First-principles data

formula & symmetry & method & volume of the conventional unit cell (hexagonal axes) [Å³] & number of formula units Z & volume per atom [Å³] \\
\hline
Al3GaSe6 & R3 & WC & 626.1 & 3 & 20.87 \\